DFT results

## TiAu<sub>4</sub>In (space group Pmmm, orthorhombic)
r²SCAN results
Bader volume averaged over Ti sites: 10.3 Å³
Bader volume averaged over Au sites: 20.4 Å³
Bader volume averaged over In sites: 15.6 Å³

## ZrTc<sub>2</sub> (space group P6<sub>3</sub>/mmc, hexagonal)
r²SCAN results
Bader volume averaged over Zr sites: 13.9 Å³
Bader volume averaged over Tc sites: 18.5 Å³

## K3CuSn4 (space group Pmmn)
r²SCAN results
Bader volume averaged over K sites: 25.2 Å³
Bader volume averaged over Cu sites: 23.0 Å³
Bader volume averaged over Sn sites: 46.2 Å³

## Mn3Sb(PO4)4 (space group Cm)
r2SCAN+U results
Bader volume averaged over Mn sites: 9.4 Å³
Bader volume averaged over Sb sites: 12.6 Å³
Bader volume averaged over P sites: 2.8 Å³
Bader volume averaged over O sites: 15.0 Å³

## Eu2GeB2O8 (space group Pbcn)
r²SCAN results
Bader volume averaged over Eu sites: 14.8 Å³
Bader volume averaged over Ge sites: 7.6 Å³
Bader volume averaged over B sites: 1.2 Å³
Bader volume averaged over O sites: 12.8 Å³

## La6In5Ge (space group Cmmm)
r²SCAN results
Bader volume averaged over La sites: 25.7 Å³
Bader volume averaged over In sites: 34.3 Å³
Bader volume averaged over Ge sites: 33.1 Å³

## Mg<sub>2</sub>As<sub>2</sub>O<sub>5</sub> (space group P-1, triclinic)
r²SCAN results
Bader volume averaged over Mg sites: 4.9 Å³
Bader volume averaged over As sites: 16.9 Å³
Bader volume averaged over O sites: 14.9 Å³

## CsTl2Bi2Cl9 (space group P-3m1)
r2SCAN+rVV10 results
Bader volume averaged over Cs sites: 39.4 Å³
Bader volume averaged over Tl sites: 35.3 Å³
Bader volume averaged over Bi sites: 19.6 Å³
Bader volume averaged over Cl sites: 32.6 Å³

## SrCdCo<sub>2</sub>F<sub>8</sub> (space group Cmmm, orthorhombic)
r2SCAN+U results
Bader volume averaged over Sr sites: 16.5 Å³
Bader volume averaged over Cd sites: 14.3 Å³
Bader volume averaged over Co sites: 10.0 Å³
Bader volume averaged over F sites: 15.1 Å³

## Ra<sub>2</sub>P<sub>2</sub>S<sub>6</sub> (space group P2<sub>1</sub>/c, monoclinic)
r2SCAN+rVV10 results
Bader volume averaged over Ra sites: 30.5 Å³
Bader volume averaged over P sites: 10.6 Å³
Bader volume averaged over S sites: 30.1 Å³

## TiGa<sub>6</sub> (space group P6<sub>3</sub>/mmc, hexagonal)
r²SCAN results
Bader volume averaged over Ti sites: 10.7 Å³
Bader volume averaged over Ga sites: 18.0 Å³

## MgGeF<sub>6</sub>·6H<sub>2</sub>O (space group P2<sub>1</sub>/c, monoclinic)
r2SCAN+rVV10 results
Bader volume averaged over Mg sites: 4.5 Å³
Bader volume averaged over Ge sites: 5.4 Å³
Bader volume averaged over O sites: 18.9 Å³
Bader volume averaged over H sites: 1.8 Å³
Bader volume averaged over F sites: 15.3 Å³